{"formula": "Ag3TaS4", "sg": "P-43m", "case": "tantalum 4f core state, reference: tantalum, in space group 229", "xc": "r2SCAN", "binding energy relative to the valence band maximum [eV]": 23.99, "shift in binding energy [eV]": 2.39, "core-level shift excluding final-state screening [eV]": 1.32, "final-state screening contribution to the chemical shift [eV]": 1.07}
{"formula": "AlVO4", "sg": "P-1", "case": "vanadium 2p3/2 core state", "xc": "HSE06", "binding energy relative to the valence band maximum [eV]": 514.36}
{"formula": "BaTeS3", "sg": "Pnma", "case": "tellurium 3d5/2 core state", "xc": "HSE06", "binding energy relative to the valence band maximum [eV]": 570.88}
{"formula": "CdZn7Se8", "sg": "F-43m", "case": "Cd 3d5/2 core level", "xc": "HSE06", "binding energy relative to the valence band maximum [eV]": 401.63}
{"formula": "TaSbO4", "sg": "Pnna", "case": "antimony 3d core state, reference: antimony, in space group 166", "xc": "r2SCAN", "binding energy relative to the valence band maximum [eV]": 528.63, "shift in binding energy [eV]": 0.43, "core-level shift excluding final-state screening [eV]": -1.23, "final-state screening contribution to the chemical shift [eV]": 1.66}
{"formula": "YSc3O6", "sg": "Ia-3", "case": "Sc 2p3/2 core level", "xc": "HSE06", "binding energy relative to the valence band maximum [eV]": 397.87}
{"formula": "SrRu2O6", "sg": "P-31m", "case": "strontium 3d core state, reference: strontium, in space group 225", "xc": "r2SCAN", "binding energy relative to the valence band maximum [eV]": 131.72, "shift in binding energy [eV]": -2.48, "core-level shift excluding final-state screening [eV]": -3.97, "final-state screening contribution to the chemical shift [eV]": 1.49}
{"formula": "černýite (Cu2CdSnS4)", "case": "tin 3d5/2 core state", "xc": "HSE06", "binding energy relative to the valence band maximum [eV]": 483.28}
{"formula": "Ag2In2TeS3", "sg": "C2", "case": "tellurium 3d5/2 core state", "xc": "HSE06", "binding energy relative to the valence band maximum [eV]": 568.92}
{"formula": "AlSiTe", "sg": "R-3m", "case": "tellurium 3d core state, reference: NiTe2, in space group 164", "xc": "r2SCAN", "binding energy relative to the valence band maximum [eV]": 573.05, "shift in binding energy [eV]": 0.43, "core-level shift excluding final-state screening [eV]": -0.69, "final-state screening contribution to the chemical shift [eV]": 1.11}
{"formula": "BiFeO3", "sg": "R3m", "case": "iron 2p3/2 core state", "xc": "HSE06", "binding energy relative to the valence band maximum [eV]": 706.93}
{"formula": "GeS2", "sg": "I-42d", "case": "Ge 3d core level, reference: germanium, in space group 227", "xc": "r2SCAN", "binding energy relative to the valence band maximum [eV]": 29.52, "shift in binding energy [eV]": 0.16, "core-level shift excluding final-state screening [eV]": -0.34, "final-state screening contribution to the chemical shift [eV]": 0.50}
{"formula": "Mg3NiO4", "sg": "Pm-3m", "case": "nickel 2p core state, reference: NiAl, in space group 221", "xc": "r2SCAN", "binding energy relative to the valence band maximum [eV]": 853.11, "shift in binding energy [eV]": 0.31, "core-level shift excluding final-state screening [eV]": -1.09, "final-state screening contribution to the chemical shift [eV]": 1.41}
{"formula": "perovskite SrBiO3", "case": "oxygen 1s core state", "xc": "HSE06", "binding energy relative to the valence band maximum [eV]": 527.37}
{"formula": "InAl3P4", "sg": "P-43m", "case": "P 2p core level, reference: CoP, in space group 62", "xc": "r2SCAN", "binding energy relative to the valence band maximum [eV]": 127.30, "shift in binding energy [eV]": -2.20, "core-level shift excluding final-state screening [eV]": -2.86, "final-state screening contribution to the chemical shift [eV]": 0.67}
{"formula": "Ti3SnO8", "sg": "Immm", "case": "Ti 2p3/2 core level", "xc": "HSE06", "binding energy relative to the valence band maximum [eV]": 455.87}